Calculated properties

ZrVSi4 (P2); MACE-MPA-0 (machine-learned potential); cell volume V: 261.5 Å³; number of atoms in the cell: 18
SrSnTi2O6 (I-42m, No. 121); MACE-MPA-0 (machine-learned potential); cell volume: 245.7 Å³; number of formula units Z: 2; volume per atom: 12.29 Å³
KSb (P21/c, No. 14); r²SCAN+rVV10; cell volume V (16 atoms): 599.5 Å³
K2PdC2 (Fddd, No. 70); r²SCAN+rVV10; cell volume (Z = 8): 941.2 Å³